Simulation summary

crystal  space group  theory  HSE06 birefringence at 248 nm  248 nm refractive index calculated with the HSE06 hybrid functional
KBiO2  C2/c  HSE06  0.708  2.43